First-principles data

Task: estimate the DFT-r2SCAN result for α-trigermanium tetranitride.
Answer: ν of the strongest IR band 725 cm^-1, integrated intensity of the strongest infrared absorption band 2953 km/mol, total IR intensity 7161 km/mol and highest polar longitudinal optical phonon frequency 909 cm^-1

Q: What does r²SCAN+rVV10 and r²SCAN give for TeSe₄ [Cc]?
A: The ν of the strongest IR band is 123 cm^-1, the integrated intensity of the strongest infrared absorption band is 366 km/mol, the total IR intensity is 817 km/mol and the highest polar longitudinal optical phonon frequency is 281 cm^-1.

Q: What does r²SCAN+U and HSE06 give for NiMnV2O7 [C2]?
A: The ν of the strongest IR band is 758 cm^-1, the integrated intensity of the strongest infrared absorption band is 3242 km/mol, the total IR intensity is 13953 km/mol and the highest polar longitudinal optical phonon frequency is 1001 cm^-1.

Task: estimate the DFT-r2SCAN result for polar Dion–Jacobson phase CsNdNb₂O₇.
Answer: ν of the strongest IR band 216 cm^-1, integrated intensity of the strongest infrared absorption band 1990 km/mol, total IR intensity 13756 km/mol and highest polar longitudinal optical phonon frequency 942 cm^-1

Task: estimate the DFT-r2SCAN result for K₃TaF₈ (potassium octafluorotantalate(V)) [P6₃mc].
Answer: ν of the strongest IR band 542 cm^-1, integrated intensity of the strongest infrared absorption band 650 km/mol, total IR intensity 2479 km/mol and highest polar longitudinal optical phonon frequency 634 cm^-1

Task: estimate the PBEsol+U result for NaEu(C₂O₄)(SO₃)·3H₂O [P-1].
Answer: ν of the strongest IR band 3067 cm^-1, integrated intensity of the strongest infrared absorption band 2268 km/mol, total IR intensity 17294 km/mol and highest polar longitudinal optical phonon frequency 3544 cm^-1

Task: estimate the DFT-r2SCAN result for CaAgVO₄ [Pnma].
Answer: ν of the strongest IR band 802 cm^-1, integrated intensity of the strongest infrared absorption band 1298 km/mol, total IR intensity 5102 km/mol and highest polar longitudinal optical phonon frequency 914 cm^-1

Q: What does r²SCAN+U and HSE06 give for GaVO₃ [P2₁/m]?
A: The ν of the strongest IR band is 444 cm^-1, the integrated intensity of the strongest infrared absorption band is 830 km/mol, the total IR intensity is 3324 km/mol and the highest polar longitudinal optical phonon frequency is 777 cm^-1.

Task: estimate the DFT-r2SCAN result for Zn2MoO4(TeO3) [P21].
Answer: ν of the strongest IR band 674 cm^-1, integrated intensity of the strongest infrared absorption band 1297 km/mol, total IR intensity 7471 km/mol and highest polar longitudinal optical phonon frequency 942 cm^-1

Q: What does DFT-r2SCAN give for OsPS [P2₁/c]?
A: The ν of the strongest IR band is 318 cm^-1, the integrated intensity of the strongest infrared absorption band is 458 km/mol, the total IR intensity is 1729 km/mol and the highest polar longitudinal optical phonon frequency is 474 cm^-1.

Task: estimate the r²SCAN+rVV10 and r²SCAN result for Sr₂SnSeS₃ [Ama2].
Answer: ν of the strongest IR band 191 cm^-1, integrated intensity of the strongest infrared absorption band 389 km/mol, total IR intensity 1946 km/mol and highest polar longitudinal optical phonon frequency 373 cm^-1

Q: What does r²SCAN+rVV10 and r²SCAN give for InGa₂Sb₃ [Cc]?
A: The ν of the strongest IR band is 220 cm^-1, the integrated intensity of the strongest infrared absorption band is 142 km/mol, the total IR intensity is 660 km/mol and the highest polar longitudinal optical phonon frequency is 226 cm^-1.